tetragonal Ba2MnCd2As2O2 (I4/mmm, #139) / DFT (r2SCAN) / unit cell volume 378.7 Å³ / number of atoms in the cell 18 / volume per atom 21.04 Å³